AgPdLa3 [P-1, #2]
functional: r2SCAN
elastic stiffness constant C44: 12.8 GPa
elastic stiffness constant C55: 7.9 GPa
elastic stiffness constant C66: 11.9 GPa
elastic stiffness constant C14: 2.6 GPa
elastic stiffness constant C15: -0.9 GPa
elastic stiffness constant C16: 1.8 GPa